First-principles data

Q: What does DFT-r2SCAN give for Sr2ZnH6 (P-3m1, trigonal)?
A: The electron mass (in the ab plane) is 0.31 m_e and the electron mass (along c) is 0.70 m_e.

Task: estimate the r2SCAN+rVV10 result for C16H13ClO2 (P21, monoclinic).
Answer: electron mass (along b) 2.9 m_e and electron mass (along a) 23 m_e